formula  symmetry  functional  result
Sc2Si4O11  C2/c, #15  HSEsol  conventional cell volume 751.4 Å³; number of formula units Z 4; volume per atom 11.05 Å³
Nb4AgAu3In4 intermetallic  Imm2, #44  HSE06 hybrid DFT  conventional cell volume 449.4 Å³; number of formula units Z 2
CsRh3Se5 (cesium rhodium selenide)  C2/m, #12  r²SCAN+rVV10  conventional cell volume 801.7 Å³; number of atoms in the cell 36; volume per atom 22.27 Å³
LaCu4 intermetallic  I4/mmm, #139  r2SCAN meta-GGA  conventional cell volume (10 atoms) 170.1 Å³; volume per atom 17.01 Å³
vacancy-ordered double perovskite SnCs2Cl6  Fm-3m, #225  MACE-MPA-0 (machine-learned potential)  conventional cell volume 1247 Å³; number of atoms in the cell 36; volume per atom 34.63 Å³
Ca2MgIr4Ge3  P-4m2  r2SCAN meta-GGA  conventional cell volume 181.3 Å³; number of formula units Z 1
Fe2Co3Pd6Sn intermetallic  P4/mmm, #123  r2SCAN meta-GGA  conventional cell volume 331.7 Å³; number of formula units Z 2; volume per atom 13.82 Å³
BaFe2P2 (barium iron phosphide)  I4/mmm, #139  PET-MAD-S 1.6 (machine-learned potential)  conventional cell volume (10 atoms) 179.7 Å³
ScB4As5  I-4, #82  r2SCAN meta-GGA  conventional cell volume (Z = 2) 323.2 Å³; volume per atom 16.16 Å³
SnHfO3 (tin hafnium oxide)  R-3, #148  rev-vdW-DF2  conventional cell volume (hexagonal axes) 517.3 Å³; number of formula units Z 6
CaWO4 (calcium tungsten oxide)  I4_1/amd, #141  GGA-PBE  conventional cell volume (Z = 4) 374.0 Å³
CsNa2Bi intermetallic  Fm-3m, #225  r2SCAN meta-GGA  conventional cell volume 550.1 Å³; number of formula units Z 4
A15 PbV3  -  AM05  conventional cell volume 121.3 Å³; number of formula units Z 2; volume per atom 15.16 Å³
Sc4IrCoAu2 intermetallic  R-3m, #166  GGA-PBEsol  conventional cell volume (hexagonal axes, Z = 3) 412.9 Å³; volume per atom 17.20 Å³
CuSi2P3  Imm2, #44  GGA-PBEsol  conventional cell volume (Z = 2) 212.3 Å³
K6F4BrCl  C2/m, #12  r²SCAN+D3(BJ)  conventional cell volume (Z = 2) 575.8 Å³
Pb4Se2STe  Cm, #8  vdW-DF3-opt2  conventional cell volume 475.2 Å³; number of formula units Z 2
InGaAlP3  Cm  SevenNet-0 (machine-learned potential)  conventional cell volume (12 atoms) 270.0 Å³
Co4Al3Sn  P4/mmm  r2SCAN meta-GGA  conventional cell volume (Z = 1) 97.24 Å³; volume per atom 12.15 Å³
AcPd2Si2  I4/mmm  r2SCAN meta-GGA  conventional cell volume (10 atoms) 193.3 Å³
Ti2InGe (titanium indium germanide)  P4/mmm, #123  vdW-DF2  conventional cell volume 75.43 Å³; number of atoms in the cell 4
RhAl intermetallic  P4_2/mmc, #131  DFT-LDA  conventional cell volume (Z = 4) 108.9 Å³
MoTeO6  R-3, #148  r²SCAN+rVV10  conventional cell volume (hexagonal axes) 282.2 Å³; number of formula units Z 3
Pt4Ga3Ge4 (platinum gallium germanide)  R-3m, #166  r2SCAN meta-GGA  conventional cell volume (hexagonal axes) 572.6 Å³; number of atoms in the cell 33
HfNi3Al2 intermetallic  P-3m1, #164  r2SCAN meta-GGA  conventional cell volume (Z = 1) 78.78 Å³; volume per atom 13.13 Å³
As2Se3  C2, #5  rev-vdW-DF2  conventional cell volume (20 atoms) 516.0 Å³
Cu2SiSe2S  Cmc2_1, #36  B3LYP  conventional cell volume 503.0 Å³; number of atoms in the cell 24
4H-Ag  P6_3/mmc, #194  EAM (force field)  conventional cell volume 68.64 Å³; number of atoms in the cell 4
CuPd(HCO3)(NO3)3  P21  r²SCAN+U+rVV10  conventional cell volume (38 atoms) 464.0 Å³
Zr4CN3  R-3m, #166  PET-OMat-S (machine-learned potential)  conventional cell volume (hexagonal axes, Z = 3) 297.2 Å³
NbAlF3  Pm-3m  HSE06 hybrid DFT  conventional cell volume (Z = 1) 76.81 Å³
Na2SbNbO6  R-3  SevenNet-l3i5+D3(BJ) (machine-learned potential)  conventional cell volume (hexagonal axes) 356.1 Å³; number of formula units Z 3